formula; space group; case; theory; remark; highest zone-center phonon frequency [cm⁻¹]
TiTaMnIr; F-43m; -; SevenNet-l3i5 (machine-learned potential); without LO-TO splitting; 177
RbNbO3; R3m; at the lattice parameters of KNbO3; r²SCAN; without LO-TO splitting; 580
CaSnS3; R-3c; -; SevenNet-0 (machine-learned potential); without LO-TO splitting; 327
PtSe2Br6; P-1; -; rVV10; without LO-TO splitting; 254
TiTaCu; P4/nmm; -; GAM; without LO-TO splitting; 263
HfW5Ga2; P-4m2; -; PET-OMat-S (machine-learned potential); without LO-TO splitting; 267
OsO3; P6/mmm; -; MACE-MPA-0 (machine-learned potential); without LO-TO splitting; 755
montroydite (HgO); -; (001) in-plane biaxial strain of +2%, no out-of-plane cell relaxation; PBEsol+D3(BJ); "doubtful: it relaxed to a cell whose proportions differ from the given one's by over 8%; without LO-TO splitting"; 474
VTiSiC3; P3m1; [11-20], [1-100] shear strain component = +3.6%; GGA-PBEsol; without LO-TO splitting; 781
Ca2ZrTiO6; C2/m; at the lattice parameters of Sr2ZrTiO6; r²SCAN; without LO-TO splitting; 749
Ca5S4Se; C2/m; -; PET-OMat-S (machine-learned potential); without LO-TO splitting; 265
In5Al2As7; R3m; -; PET-OMat-S (machine-learned potential); without LO-TO splitting; 344
melilite-type Ba2ZnGe2O7; -; -; r²SCAN; without LO-TO splitting; 838
RbK5P2; P3m1; (0001) biaxial strain, ε = -1.5%; r²SCAN; without LO-TO splitting; 180
TiTaSb; I4/mmm; [001], [110] shear strain component = +5.4%; GGA-PBEsol; without LO-TO splitting; 248
NaMgSb; F-43m; -; PET-OMat-S (machine-learned potential); without LO-TO splitting; 193